DFT results

With GGA-PBE, we obtain for rhombohedral AlIn2O6Sc in R3, #146 a unit cell volume (hexagonal axes) of 353.6 Å³ and a number of formula units Z of 3.
Calculations on tetrataenite (FeNi) with SevenNet-0 (machine-learned potential) yield a unit-cell volume (Z = 1) of 22.60 Å³.
With DFT-LDA, we obtain for SrMgTe2 in R-3m a volume of the unit cell (hexagonal axes, Z = 3) of 361.0 Å³.
With r2SCAN+rVV10, we obtain for trigonal C3Mo2Ta4 in P3m1, #156 a conventional cell volume (Z = 1) of 119.3 Å³ and a volume per atom of 13.26 Å³.
With r²SCAN, we obtain for Li2SnGeS4 in I-42m a cell volume V of 326.7 Å³ and a number of formula units Z of 2.
With HSEsol, we obtain for hexagonal AlPtY in P-62m, #189 a conventional cell volume (Z = 3) of 172.6 Å³.
Calculations on cubic BMgPt3Zn in P213, #198 with r²SCAN yield a cell volume of 328.3 Å³, a number of atoms in the cell of 24 and a volume per atom of 13.68 Å³.
With GGA-PBEsol, we obtain for monoclinic GeNi2Pt2Si3 in Pm, #6 a cell volume V of 109.2 Å³ and a number of formula units Z of 1.
Calculations on orthorhombic MnPdY in Pmma, #51 with GGA-PBEsol (remark: not the ground state; doubtful) yield a cell volume (6 atoms) of 110.9 Å³ and a volume per atom of 18.48 Å³.
With HSE, we obtain for cubic Ni16O32RuTi7 in P-43m, #215 a cell volume V (56 atoms) of 579.6 Å³.
Calculations on orthorhombic As2NiPd2 in Ibam, #72 with r²SCAN yield a volume of the conventional unit cell (Z = 4) of 307.0 Å³.
With r2SCAN+rVV10, we obtain for tetragonal Ca2NbO4 in I4/mmm, #139 a volume of the conventional unit cell of 187.2 Å³ and a number of formula units Z of 2.
Calculations on trigonal AlAsGaN in P3m1, #156 with MACE-MPA-0 (machine-learned potential) yield a volume of the conventional unit cell of 64.72 Å³, a number of atoms in the cell of 4 and a volume per atom of 16.18 Å³.
Calculations on cubic Ge4SiSn3 in P-43m, #215 with GFN1-xTB (tight binding) yield a unit cell volume of 213.3 Å³, a number of formula units Z of 1 and a volume per atom of 26.67 Å³.
With GGA-PBEsol, we obtain for hexagonal BaClHO in P63mc, #186 a volume of the conventional unit cell (8 atoms) of 169.2 Å³.
With GGA-PBEsol, we obtain for In2Al2S5O in C2 a unit cell volume (20 atoms) of 354.9 Å³.
With r2SCAN+rVV10, we obtain for monoclinic GeSiSn in C2/m, #12 a volume of the unit cell of 302.4 Å³, a number of formula units Z of 4 and a volume per atom of 25.20 Å³.
Calculations on monoclinic CdF6Fe2 in C2/m, #12 with r2SCAN+U yield a cell volume V (Z = 2) of 237.4 Å³.
With r²SCAN, we obtain for SrP3 in C2/m a volume of the unit cell of 717.8 Å³ and a number of atoms in the cell of 32.
With r²SCAN, we obtain for orthorhombic AgNaO2 in Pnma, #62 a unit cell volume (16 atoms) of 205.3 Å³.
Calculations on monoclinic As2S3Sc6Te in C2/m, #12 with r²SCAN yield a cell volume V of 476.9 Å³ and a number of formula units Z of 2.
Calculations on trigonal Se8Sn3Zr in P-3m1, #164 with rVV10 yield a unit-cell volume (Z = 1) of 322.1 Å³.
With MACE-MPA-0 (machine-learned potential), we obtain for In3AlO6 in R3 a volume of the conventional unit cell (hexagonal axes) of 357.0 Å³ and a number of atoms in the cell of 30.
Calculations on tetragonal Ba2S6Th in P42/nmc, #137 with r2SCAN+rVV10 yield a volume of the conventional unit cell (Z = 2) of 484.0 Å³ and a volume per atom of 26.89 Å³.
Calculations on orthorhombic AgInO2 in Pmma, #51 with GGA-PBE yield a conventional cell volume (Z = 2) of 127.3 Å³ and a volume per atom of 15.91 Å³.
Calculations on orthorhombic ClISn in Pmmn, #59 with rev-vdW-DF2 yield a volume of the conventional unit cell (Z = 2) of 219.1 Å³.
Calculations on monoclinic Cl4Zr in P2/c, #13 with PET-OMat-S+D3(BJ) (machine-learned potential) yield a volume of the unit cell (Z = 2) of 276.5 Å³ and a volume per atom of 27.65 Å³.
With r²SCAN, we obtain for trigonal BaLaSi2Zn2 in P-3m1, #164 a conventional cell volume (Z = 1) of 147.6 Å³ and a volume per atom of 24.61 Å³.
Calculations on rhombohedral F6GeSr in R-3m, #166 with GGA-PBEsol yield a cell volume V (hexagonal axes, 24 atoms) of 299.9 Å³ and a volume per atom of 12.50 Å³.
Calculations on TiRhCoCd in F-43m with PET-OMat-S (machine-learned potential) yield a volume of the conventional unit cell of 237.1 Å³, a number of atoms in the cell of 16 and a volume per atom of 14.82 Å³.
With r²SCAN, we obtain for cubic CsGeBr3 in Pm-3m a cell volume V of 171.5 Å³, a number of formula units Z of 1 and a volume per atom of 34.30 Å³.
Calculations on AgAsO2 in P4mm with PBE+D3(BJ) yield a cell volume of 52.31 Å³ and a number of formula units Z of 1.